First-principles data

r2SCAN meta-GGA predicts that AlBaIO$_{6}$ (P312, trigonal) has a band gap E$_{g}$ neglecting spin-orbit coupling (r2SCAN) of 3.60 eV.